First-principles data

We ran r2SCAN on CaVOS2 (space group C2/m) and found that its phonon free energy Fph(50 K) is 46 meV per atom, its phonon free energy Fph(100 K) is 44 meV per atom, its phonon free energy Fph(200 K) is 32 meV per atom, its phonon free energy Fph(298 K) is 10 meV per atom, its phonon free energy Fph(600 K) is -97 meV per atom and its phonon free energy Fph(1000 K) is -297 meV per atom.
We ran r2SCAN on ordered Ga0.5Al0.5P (space group R3m) and found that its phonon free energy Fph(50 K) is 52 meV per atom, its phonon free energy Fph(100 K) is 50 meV per atom, its phonon free energy Fph(200 K) is 39 meV per atom, its phonon free energy Fph(298 K) is 20 meV per atom, its phonon free energy Fph(600 K) is -80 meV per atom and its phonon free energy Fph(1000 K) is -268 meV per atom.
We ran r2SCAN on Ba2Cd2Cu2S5 (space group C2/m) and found that its phonon free energy Fph(50 K) is 27 meV per atom, its phonon free energy Fph(100 K) is 22 meV per atom, its phonon free energy Fph(200 K) is -1 meV per atom, its phonon free energy Fph(298 K) is -36 meV per atom, its phonon free energy Fph(600 K) is -184 meV per atom and its phonon free energy Fph(1000 K) is -440 meV per atom.
When SnN2Se2 (space group C2/m) is calculated with r2SCAN+rVV10, the phonon free energy Fph(50 K) is 48 meV per atom, the phonon free energy Fph(100 K) is 41 meV per atom, the phonon free energy Fph(200 K) is 14 meV per atom, the phonon free energy Fph(298 K) is -24 meV per atom, the phonon free energy Fph(600 K) is -182 meV per atom and the phonon free energy Fph(1000 K) is -447 meV per atom.
We ran r2SCAN+rVV10 on Ac2NI2Cl (space group Ibam) and found that its phonon free energy Fph(50 K) is 27 meV per atom, its phonon free energy Fph(100 K) is 21 meV per atom, its phonon free energy Fph(200 K) is -6 meV per atom, its phonon free energy Fph(298 K) is -42 meV per atom, its phonon free energy Fph(600 K) is -198 meV per atom and its phonon free energy Fph(1000 K) is -464 meV per atom.
When KNaNdO5Ta (space group P4/nmm) is calculated with r2SCAN, the phonon free energy Fph(50 K) is 57 meV per atom, the phonon free energy Fph(100 K) is 54 meV per atom, the phonon free energy Fph(200 K) is 42 meV per atom, the phonon free energy Fph(298 K) is 21 meV per atom, the phonon free energy Fph(600 K) is -81 meV per atom and the phonon free energy Fph(1000 K) is -273 meV per atom.
We ran r2SCAN+U on Ca3Ni2O7 (space group Cmc2_1) and found that its phonon free energy Fph(50 K) is 61 meV per atom, its phonon free energy Fph(100 K) is 59 meV per atom, its phonon free energy Fph(200 K) is 51 meV per atom, its phonon free energy Fph(298 K) is 35 meV per atom, its phonon free energy Fph(600 K) is -52 meV per atom and its phonon free energy Fph(1000 K) is -223 meV per atom.
When Cu3MgScSe4 (space group P-43m) is calculated with r2SCAN, the phonon free energy Fph(50 K) is 28 meV per atom, the phonon free energy Fph(100 K) is 23 meV per atom, the phonon free energy Fph(200 K) is 1 meV per atom, the phonon free energy Fph(298 K) is -33 meV per atom, the phonon free energy Fph(600 K) is -178 meV per atom and the phonon free energy Fph(1000 K) is -430 meV per atom.
We ran r2SCAN on B2Li2Na2O5 (space group Cmcm) and found that its phonon free energy Fph(50 K) is 93 meV per atom, its phonon free energy Fph(100 K) is 92 meV per atom, its phonon free energy Fph(200 K) is 85 meV per atom, its phonon free energy Fph(298 K) is 71 meV per atom, its phonon free energy Fph(600 K) is -1 meV per atom and its phonon free energy Fph(1000 K) is -149 meV per atom.
When F4Fe (space group P2_1/c) is calculated with r2SCAN+U+rVV10, the phonon free energy Fph(50 K) is 58 meV per atom, the phonon free energy Fph(100 K) is 56 meV per atom, the phonon free energy Fph(200 K) is 45 meV per atom, the phonon free energy Fph(298 K) is 25 meV per atom, the phonon free energy Fph(600 K) is -73 meV per atom and the phonon free energy Fph(1000 K) is -259 meV per atom.
We ran r2SCAN on CaHfO6W (space group P-31c) and found that its phonon free energy Fph(50 K) is 67 meV per atom, its phonon free energy Fph(100 K) is 66 meV per atom, its phonon free energy Fph(200 K) is 55 meV per atom, its phonon free energy Fph(298 K) is 38 meV per atom, its phonon free energy Fph(600 K) is -51 meV per atom and its phonon free energy Fph(1000 K) is -223 meV per atom.
We ran r2SCAN+U on La2Ni2O5 (space group P4_2/m) and found that its phonon free energy Fph(50 K) is 60 meV per atom, its phonon free energy Fph(100 K) is 59 meV per atom, its phonon free energy Fph(200 K) is 49 meV per atom, its phonon free energy Fph(298 K) is 32 meV per atom, its phonon free energy Fph(600 K) is -58 meV per atom and its phonon free energy Fph(1000 K) is -233 meV per atom.
We ran r2SCAN on EuCO3 (space group Pnma) and found that its phonon free energy Fph(50 K) is 94 meV per atom, its phonon free energy Fph(100 K) is 92 meV per atom, its phonon free energy Fph(200 K) is 80 meV per atom, its phonon free energy Fph(298 K) is 62 meV per atom, its phonon free energy Fph(600 K) is -27 meV per atom and its phonon free energy Fph(1000 K) is -194 meV per atom.
We ran r2SCAN on IrO2 (space group P4_2/mnm) and found that its phonon free energy Fph(50 K) is 81 meV per atom, its phonon free energy Fph(100 K) is 80 meV per atom, its phonon free energy Fph(200 K) is 74 meV per atom, its phonon free energy Fph(298 K) is 61 meV per atom, its phonon free energy Fph(600 K) is -11 meV per atom and its phonon free energy Fph(1000 K) is -159 meV per atom.
When F5InZr (space group P2_1/c) is calculated with r2SCAN, the phonon free energy Fph(50 K) is 44 meV per atom, the phonon free energy Fph(100 K) is 40 meV per atom, the phonon free energy Fph(200 K) is 23 meV per atom, the phonon free energy Fph(298 K) is -4 meV per atom, the phonon free energy Fph(600 K) is -125 meV per atom and the phonon free energy Fph(1000 K) is -344 meV per atom.
We ran r2SCAN+rVV10 on spinel CaS4Y2 and found that its phonon free energy Fph(50 K) is 36 meV per atom, its phonon free energy Fph(100 K) is 33 meV per atom, its phonon free energy Fph(200 K) is 17 meV per atom, its phonon free energy Fph(298 K) is -10 meV per atom, its phonon free energy Fph(600 K) is -134 meV per atom and its phonon free energy Fph(1000 K) is -357 meV per atom.
When O7Pr2Sn2 (space group Fd-3m) is calculated with r2SCAN, the phonon free energy Fph(50 K) is 62 meV per atom, the phonon free energy Fph(100 K) is 60 meV per atom, the phonon free energy Fph(200 K) is 50 meV per atom, the phonon free energy Fph(298 K) is 33 meV per atom, the phonon free energy Fph(600 K) is -58 meV per atom and the phonon free energy Fph(1000 K) is -234 meV per atom.
When AgScSe2 (space group P2_12_12_1) is calculated with r2SCAN, the phonon free energy Fph(50 K) is 23 meV per atom, the phonon free energy Fph(100 K) is 17 meV per atom, the phonon free energy Fph(200 K) is -9 meV per atom, the phonon free energy Fph(298 K) is -46 meV per atom, the phonon free energy Fph(600 K) is -204 meV per atom and the phonon free energy Fph(1000 K) is -473 meV per atom.